First-principles data

With r²SCAN, we obtain for a (131) slab of TaRe4C5 (space group Amm2, orthorhombic) a specific surface energy of 3.6 J m-2.